First-principles data

formula  space group  case  functional  remark  result
amorphous Al₂O₃ with an Ir₃Ni metal gate  -  -  r2SCAN with HSE06 band edges  a learned potential made the glass; doubtful  Schottky barrier to the valence band 3.44 eV
Mn₃B  I4̄  double counting: fixed, bands: pbesol, kelvin: 600  PBEsol+DMFT at 600 K with a fixed double counting  -  magnetic-ion share of the DMFT DOS at the gap edge where that share is smaller (0 if gapless or if a wide band sets the gap) 0.00 %
ZrPdSi  Pnma  -  r2SCAN with spin–orbit coupling  The undoped crystal's own electrons and holes change the coefficient by 10 μV/K or more up to 10²¹ per cm³ at 300 K, up to 10²¹ at 600 K and up to 10²¹ at 900 K, and the second set's often at heavier doping and lower temperature too. Those values, of which some even have their sign reversed, hang on the overlap, and on giving electrons and holes the same relaxation time. HSE06 gives these bands no gap  undoped thermopower at 300 K with ∇T along a 25 μV/K; undoped thermopower at 600 K with ∇T along a 47 μV/K; undoped thermopower at 900 K with ∇T along a 35 μV/K; thermoelectric power of the undoped crystal parallel to the b axis at 300 K -22 μV/K; thermoelectric power of the undoped crystal parallel to the b axis at 600 K -29 μV/K; thermoelectric power of the undoped crystal parallel to the b axis at 900 K -26 μV/K
Sr8As5Br  I-4  -  r2SCAN+rVV10  -  electron density-of-states effective mass 0.35 m_0; effective density of states in the conduction band at 300 K 5.1e+18 cm^-3; energy offset of the second conduction band from the first 0.22 eV; valence-band hole effective mass 0.85 m_0; hole DOS effective mass 1.3 m_0; effective density of states in the valence band at 300 K 3.8e+19 cm^-3
ZnIn₂As₂Te  Cc  -  r²SCAN  -  calculated band-gap energy 0.55 eV
ordered Cd₀.₂₅Mg₀.₅Zn₀.₂₅S  P3m1  P3m1 order with 20% unlike pairs  HSE06  -  volume per atom 22.7 Å³ per atom
ScMgIr₂  P4/mmm  -  r²SCAN  -  spectral width of the hyperbolic regime 0.00 eV; mean imaginary part of the interband dielectric function from 800 to 2500 nm 12
Au₂InSn  Pmmn  -  r²SCAN  -  free-carrier plasma frequency 6.26 eV; root-mean-square Fermi velocity 10.6 ×10⁵ m/s; resistivity–mean free path product (ρλ) 14.0 ×10⁻¹⁶ Ω m²; minimum unscreened plasma frequency 5.76 eV; ħω_p (max) 6.88 eV; ρ × λ (best axis) 12.0 ×10⁻¹⁶ Ω m²